First-principles data

MgSiB (R3m) | DFT-r2SCAN | plasma frequency 6.43 eV | rms Fermi velocity 11.3 ×10⁵ m/s | resistivity times mean free path 13.6 ×10⁻¹⁶ Ω m² | lowest plasma frequency 5.81 eV | highest plasma frequency 7.51 eV | resistivity times mean free path along best axis 10.2 ×10⁻¹⁶ Ω m²
thulium manganese germanide TmMnGe (P-62m, #189) | DFT-r2SCAN | plasma frequency 1.49 eV | rms Fermi velocity 1.50 ×10⁵ m/s | resistivity times mean free path 36.7 ×10⁻¹⁶ Ω m² | lowest plasma frequency 0.94 eV | highest plasma frequency 2.21 eV | resistivity times mean free path along best axis 17.6 ×10⁻¹⁶ Ω m²
Ce3YN4 (Cmmm) | DFT-r2SCAN | plasma frequency 2.89 eV | rms Fermi velocity 2.39 ×10⁵ m/s | resistivity times mean free path 20.4 ×10⁻¹⁶ Ω m² | lowest plasma frequency 2.84 eV | highest plasma frequency 2.95 eV | resistivity times mean free path along best axis 19.3 ×10⁻¹⁶ Ω m²
scandium iron carbide ScFe3C (Pm-3m, #221) | DFT-r2SCAN | plasma frequency 2.74 eV | rms Fermi velocity 2.28 ×10⁵ m/s | resistivity times mean free path 16.2 ×10⁻¹⁶ Ω m²
Sc2Mg5Al (Amm2) | DFT-r2SCAN | plasma frequency 3.53 eV | rms Fermi velocity 4.15 ×10⁵ m/s | resistivity times mean free path 18.4 ×10⁻¹⁶ Ω m² | lowest plasma frequency 3.40 eV | highest plasma frequency 3.70 eV | resistivity times mean free path along best axis 16.3 ×10⁻¹⁶ Ω m²
chromium nickel phosphide CrNiP2 (Pmc21, #26) | DFT-r2SCAN | plasma frequency 1.91 eV | rms Fermi velocity 2.36 ×10⁵ m/s | resistivity times mean free path 35.1 ×10⁻¹⁶ Ω m² | lowest plasma frequency 1.63 eV | highest plasma frequency 2.27 eV | resistivity times mean free path along best axis 27.5 ×10⁻¹⁶ Ω m²
Ti2Si2AsSe (P4mm, #99) | DFT-r2SCAN | plasma frequency 3.61 eV | rms Fermi velocity 4.81 ×10⁵ m/s | resistivity times mean free path 20.2 ×10⁻¹⁶ Ω m² | lowest plasma frequency 1.90 eV | highest plasma frequency 4.21 eV | resistivity times mean free path along best axis 15.3 ×10⁻¹⁶ Ω m²
Rh2Cm2O7 (Fd-3m, #227) | DFT-r2SCAN | plasma frequency 1.52 eV | rms Fermi velocity 1.94 ×10⁵ m/s | resistivity times mean free path 44.1 ×10⁻¹⁶ Ω m² | spin polarisation of current 100 %
Ti2MnPt2CuGa2 (P-4m2, #115) | DFT-r2SCAN | plasma frequency 2.17 eV | rms Fermi velocity 2.36 ×10⁵ m/s | resistivity times mean free path 27.2 ×10⁻¹⁶ Ω m² | lowest plasma frequency 1.87 eV | highest plasma frequency 2.30 eV | resistivity times mean free path along best axis 25.3 ×10⁻¹⁶ Ω m²
MgCoGe2 (Cmcm) | DFT-r2SCAN | plasma frequency 3.94 eV | rms Fermi velocity 5.14 ×10⁵ m/s | resistivity times mean free path 17.4 ×10⁻¹⁶ Ω m² | lowest plasma frequency 3.50 eV | highest plasma frequency 4.17 eV | resistivity times mean free path along best axis 15.1 ×10⁻¹⁶ Ω m²
Ca-Pt-Zn compound Ca3PtZn2 (Pnma, #62) | DFT-r2SCAN | plasma frequency 2.80 eV | rms Fermi velocity 3.57 ×10⁵ m/s | resistivity times mean free path 24.1 ×10⁻¹⁶ Ω m² | lowest plasma frequency 2.19 eV | highest plasma frequency 3.58 eV | resistivity times mean free path along best axis 16.2 ×10⁻¹⁶ Ω m²
nickel rhodium silicide Ni3RhSi4 (Pm, #6) | DFT-r2SCAN | plasma frequency 4.24 eV | rms Fermi velocity 5.93 ×10⁵ m/s | resistivity times mean free path 16.9 ×10⁻¹⁶ Ω m² | lowest plasma frequency 2.97 eV | highest plasma frequency 4.76 eV | resistivity times mean free path along best axis 13.0 ×10⁻¹⁶ Ω m²
Sc-Zr-Al compound Sc9ZrAl2 (P4/mmm, #123) | DFT-r2SCAN | plasma frequency 1.49 eV | rms Fermi velocity 1.41 ×10⁵ m/s | resistivity times mean free path 33.6 ×10⁻¹⁶ Ω m² | lowest plasma frequency 1.42 eV | highest plasma frequency 1.62 eV | resistivity times mean free path along best axis 29.1 ×10⁻¹⁶ Ω m²
Sr5Ge5Si2 (C2/m) | DFT-r2SCAN | plasma frequency 2.86 eV | rms Fermi velocity 5.27 ×10⁵ m/s | resistivity times mean free path 33.9 ×10⁻¹⁶ Ω m² | lowest plasma frequency 1.29 eV | highest plasma frequency 4.44 eV | resistivity times mean free path along best axis 15.1 ×10⁻¹⁶ Ω m²
Ag3TeSe2 (P21/m, #11) | r²SCAN+rVV10 | plasma frequency 2.47 eV | rms Fermi velocity 3.93 ×10⁵ m/s | resistivity times mean free path 33.1 ×10⁻¹⁶ Ω m² | lowest plasma frequency 1.37 eV | highest plasma frequency 3.61 eV | resistivity times mean free path along best axis 15.9 ×10⁻¹⁶ Ω m²
Mg3Au2Zn2P4 (P-3m1) | DFT-r2SCAN | plasma frequency 1.94 eV | rms Fermi velocity 4.93 ×10⁵ m/s | resistivity times mean free path 69.8 ×10⁻¹⁶ Ω m² | lowest plasma frequency 1.16 eV | highest plasma frequency 2.23 eV | resistivity times mean free path along best axis 56.3 ×10⁻¹⁶ Ω m²
CaHf2Pd3 (P4/mmm) | DFT-r2SCAN | plasma frequency 4.74 eV | rms Fermi velocity 5.21 ×10⁵ m/s | resistivity times mean free path 12.1 ×10⁻¹⁶ Ω m² | lowest plasma frequency 3.14 eV | highest plasma frequency 5.37 eV | resistivity times mean free path along best axis 9.73 ×10⁻¹⁶ Ω m²
Sc6Mg3O (R-3m) | DFT-r2SCAN | plasma frequency 1.56 eV | rms Fermi velocity 1.53 ×10⁵ m/s | resistivity times mean free path 34.1 ×10⁻¹⁶ Ω m² | lowest plasma frequency 1.48 eV | highest plasma frequency 1.70 eV | resistivity times mean free path along best axis 29.1 ×10⁻¹⁶ Ω m²
CaRh2As2 (P4/nmm) | DFT-r2SCAN | plasma frequency 3.72 eV | rms Fermi velocity 4.16 ×10⁵ m/s | resistivity times mean free path 16.1 ×10⁻¹⁶ Ω m² | lowest plasma frequency 1.76 eV | highest plasma frequency 4.39 eV | resistivity times mean free path along best axis 11.7 ×10⁻¹⁶ Ω m²
Ta-Nb-Ga compound Ta2NbGa (P4/mmm, #123) | DFT-r2SCAN | plasma frequency 4.14 eV | rms Fermi velocity 4.83 ×10⁵ m/s | resistivity times mean free path 14.7 ×10⁻¹⁶ Ω m² | lowest plasma frequency 3.81 eV | highest plasma frequency 4.74 eV | resistivity times mean free path along best axis 11.4 ×10⁻¹⁶ Ω m²
iron vanadium selenide Fe2VSe4 (Cm, #8) | r²SCAN+rVV10 | plasma frequency 1.44 eV | rms Fermi velocity 1.88 ×10⁵ m/s | resistivity times mean free path 53.4 ×10⁻¹⁶ Ω m² | lowest plasma frequency 0.36 eV | highest plasma frequency 2.37 eV | resistivity times mean free path along best axis 20.2 ×10⁻¹⁶ Ω m²